DFT results

compound; space group; method; result
Zn4SSeTe2; P3m1; DFT-PBE; "cell volume V 206.9 Å³; number of formula units Z 1"
LiPN2; I-42d; DFT-r2SCAN; cell volume V (Z = 4) 148.6 Å³